[strained cells' levels (r2SCAN, without spin-orbit coupling)] PSe2 in P2_1: electrons' deformation potential = 1.6 eV
[strained cells' levels (r2SCAN, without spin-orbit coupling)] Zn2Si2BiAs3 in C2: electrons' deformation potential = 5.7 eV
[strained cells' levels (r2SCAN, without spin-orbit coupling)] LiZnInF6 in P321: electrons' deformation potential = 2.7 eV